Calculated properties

Calculations on NbGeSiP₄ (R3m) with r²SCAN+D4 yield a volume of the conventional unit cell (hexagonal axes, 21 atoms) of 414.5 Å³.
Calculations on Ba₃Lu₄O₉ (R32) with GGA-PBEsol yield a volume of the conventional unit cell (hexagonal axes) of 761.6 Å³ and a number of atoms in the cell of 48.
Calculations on Rb₂HCl (P4/mmm) with rVV10 yield a volume of the conventional unit cell of 128.9 Å³ and a number of formula units Z of 1.
With GGA-PBE, we obtain for Si₂CGe (Pmc2₁) a volume of the conventional unit cell of 122.2 Å³ and a number of atoms in the cell of 8.
With r²SCAN, we obtain for FeTcF₆ (R3̄) a volume of the conventional unit cell (hexagonal axes, 24 atoms) of 313.2 Å³.
With GGA-PBEsol, we obtain for MgAu₆In (P6̄m2) a volume of the conventional unit cell (Z = 1) of 139.3 Å³.
With GGA-PBEsol, we obtain for FePtB₂ (Amm2) a volume of the conventional unit cell of 73.90 Å³ and a number of atoms in the cell of 8.
With r²SCAN+rVV10, we obtain for Be(NH₃)₂F₂ (P2₁/c) a volume of the conventional unit cell of 325.2 Å³ and a number of atoms in the cell of 44.